Simulation summary

Ba2Ni3As4 (No. 69); r2SCAN; energy above the convex hull 77 meV per atom; cohesive energy Ec 3.99 eV per atom; DOS at the Fermi level 0.50 per eV per atom; Sommerfeld constant without mass enhancement 10.71 mJ/(mol K²); density 6.07 g/cc
Co2AgS4 (No. 227), 5 GPa; PBEsol+DMFT; Sommerfeld coefficient γ 10.556 mJ/(mol K²)
ZrIrIn2 (No. 63); r2SCAN; energy above the convex hull 93 meV per atom; cohesive energy Ec 4.89 eV per atom; DOS at the Fermi level 0.22 per eV per atom; Sommerfeld constant without mass enhancement 2.12 mJ/(mol K²); density 10.44 g/cc; heat of formation with spin-orbit effects included -0.479 eV per atom
VNiSi (No. 62); r2SCAN; energy above the convex hull 0.0 meV per atom; cohesive energy Ec 5.28 eV per atom; DOS at the Fermi level 0.24 per eV per atom; Sommerfeld constant without mass enhancement 1.71 mJ/(mol K²); density 6.26 g/cc
Ag2CuAlSe4 (No. 82); r2SCAN; energy above the convex hull 69 meV per atom; cohesive energy Ec 3.30 eV per atom; DOS at the Fermi level 0.89 per eV per atom; Sommerfeld constant without mass enhancement 16.80 mJ/(mol K²); density 5.43 g/cc
Mn3Sn2 (Pnma); r2SCAN; vibrational entropy at 50 K 20.0 J/(mol K); vibrational entropy at 100 K 64.0 J/(mol K); vibrational entropy at 200 K 134.0 J/(mol K); vibrational entropy at 298 K 180.5 J/(mol K); vibrational entropy at 600 K 265.5 J/(mol K); vibrational entropy at 1000 K 328.5 J/(mol K)
Ti3Cu (No. 123); PET-OMAD-S (machine-learned potential); lowest zone-centre optic mode frequency (negative when imaginary) 131.3 1/cm; linear CTE α_avg (300 K) 18.72 ppm/°C; Gruneisen gamma at room temperature 2.407; isobaric heat capacity Cp at room temperature 97.60 J/(mol K); absolute entropy at 298.15 K 129.48 J/(mol K)
BeHgCuS3 (No. 44); PBEsol+DMFT; Sommerfeld coefficient γ 5.508 mJ/(mol K²)
Sc2TiC2 (No. 12); PBEsol+DMFT; Sommerfeld coefficient γ 5.255 mJ/(mol K²)
CuGa2:Zn (3 Zn_Cu per 7 Cu sites); r2SCAN; relative volume change upon formation from the pure elements -6.31 %; energy of formation ΔEf -0.0135 eV/atom; decomposition energy (compound minus competing phases) 0.039 eV/atom
Ni2MnSe3 (No. 11); r²SCAN+rVV10; energy above the convex hull 110 meV per atom; cohesive energy Ec 4.00 eV per atom; DOS at the Fermi level 0.53 per eV per atom; Sommerfeld constant without mass enhancement 7.50 mJ/(mol K²); density 6.00 g/cc
discandium carbide (Sc2C) (No. 227); r2SCAN; energy above the convex hull 0.0 meV per atom; cohesive energy Ec 5.80 eV per atom; DOS at the Fermi level 0.55 per eV per atom; Sommerfeld constant without mass enhancement 3.87 mJ/(mol K²); density 3.19 g/cc